Computed values

TiCo2Be (Fm-3m) / a learned potential, harmonic, on a structure that the potential relaxed and DFT didn't / ratio of the lowest phonon gap's upper edge to its lower (1 if there is no gap) by a learned potential 1.04 / zero-point energy by a learned potential 53.6 meV per atom / vibrational entropy at 298 K by a learned potential 82.4 J/(mol K)
HfNbSi2 (P2_1/c) / PET-MAD, harmonic, on a structure that the potential relaxed and DFT didn't / ratio of the lowest phonon gap's upper edge to its lower (1 if there is no gap) by a learned potential 1 / zero-point energy by a learned potential 43.3 meV per atom / vibrational entropy at 298 K by a learned potential 106.4 J/(mol K)